Computed values

We ran r2SCAN+U+rVV10 on Al1 Cl6 Cr1 [C2, monoclinic] and found that its effective mass of electrons is 7.60 mₑ. When Li4 P1 Rb2 Sb1 [Pmm2, orthorhombic] is calculated with HISS+SOC, the effective mass of electrons is 0.28 mₑ. We ran HSEsol on Cd1 Pb4 S5 [I4/mmm, tetragonal] and found that its effective mass of electrons is 0.25 mₑ. We ran DFT (PBEsol) on Be1 Mg2 Te5 Zn2 [I-4m2, tetragonal] and found that its effective mass of electrons is 0.15 mₑ. When As1 Br6 Cs2 Li1 [Fm-3m, cubic] is calculated with r2SCAN+rVV10, the effective mass of electrons is 0.49 mₑ. We ran r2SCAN meta-GGA on Rb3Tb2DyO6 [C2/m] and found that its effective mass of electrons is 0.59 mₑ. We ran HSE06 hybrid DFT on Ga2 In1 N4 Y1 [P3m1, trigonal] and found that its effective mass of electrons is 0.17 mₑ. When Pb5 S2 Se1 Te2 [I4mm, tetragonal] (at p = 0.5 GPa) is calculated with r2SCAN meta-GGA, the effective mass of electrons is 0.85 mₑ. We ran BLYP+D3 on SrBi2O4 [C2/m] (-3% biaxial strain in the (100) plane) (remark: doubtful) and found that its effective mass of electrons is 0.50 mₑ. We ran HSE06 hybrid DFT on InSiCN [P3m1] and found that its effective mass of electrons is 0.25 mₑ. When yttrium disilicate [Fd-3m, cubic] (-0.5% uniaxial strain parallel to [110]) is calculated with r2SCAN meta-GGA (remark: doubtful), the effective mass of electrons is 1.30 mₑ. When LaTa3O9 [C2/m] is calculated with r2SCAN meta-GGA, the effective mass of electrons is 0.52 mₑ. We ran r2SCAN meta-GGA on Cu1 La1 Pu1 S4 [P-1, triclinic] and found that its effective mass of electrons is 11.00 mₑ. When As1 F1 O1 [P2_1/c, monoclinic] is calculated with r2SCAN+rVV10, the effective mass of electrons is 1.10 mₑ. When NaMo2(PO4)3 [C2] is calculated with r2SCAN+U, the effective mass of electrons is 6.00 mₑ. When C10H8Br2CdCl2N2 [P21/c] is calculated with r2SCAN+rVV10, the effective mass of electrons is 5.10 mₑ. We ran r2SCAN meta-GGA on Li2TaNbRu2Si2 [P-4m2] and found that its effective mass of electrons is 0.35 mₑ. When Ag1 Bi1 Cl4 [C2/c, monoclinic] is calculated with r2SCAN+rVV10, the effective mass of electrons is 1.90 mₑ. We ran r2SCAN meta-GGA on B2 K3 O6 Sm1 [Pnma, orthorhombic] and found that its effective mass of electrons is 0.57 mₑ. When Al1 Lu2 O6 Sc1 [C2/m, monoclinic] is calculated with HSE06 hybrid DFT, the effective mass of electrons is 0.54 mₑ. We ran DFT (PBEsol) on KGeF2Cl [P21/m] (remark: doubtful) and found that its effective mass of electrons is 3.21 mₑ. We ran r2SCAN meta-GGA on Ag1 C2 O6 Sc1 [C2/c, monoclinic] and found that its effective mass of electrons is 1.80 mₑ. When As2 Te1 Zn1 [R3m, rhombohedral] (+1% (0001) biaxial strain) is calculated with HSE06+D3 (remark: doubtful), the effective mass of electrons is 0.23 mₑ. When P2 Pr1 Se6 Tl1 [P2_1/c, monoclinic] is calculated with r2SCAN+rVV10, the effective mass of electrons is 1.40 mₑ.